First-principles data

Ta₅Ru (space group #65) by PET-MAD-S 1.6 (machine-learned potential) → unit cell volume (Z = 2) 205.7 Å³
Cd₂Al (space group #65) by vdW-DF-C09 → conventional cell volume 238.0 Å³, number of atoms in the cell 12